Calculated properties

## LiBaErS3 (Cmcm)
r2SCAN results
unsigned quadrupole coupling constant (QCC) of Ba: 8.44 MHz
highest pure quadrupole resonance frequency of barium: 4.69 MHz

## MoCr2Rh5 (#139)
r2SCAN results
unsigned quadrupole coupling constant (QCC) of Cr: 2.44 MHz
highest pure quadrupole resonance frequency of chromium: 1.22 MHz